Compound & Method & Remark & Harmonic heat capacity at 500 K [J/(g K)] & Harmonic heat capacity at 600 K [J/(g K)] \\
\hline
amorphous As₃₇Sb₂₂Te₄₁ (at.%) & r2SCAN+rVV10 & a learned potential made the glass & 0.231 & 0.231 \\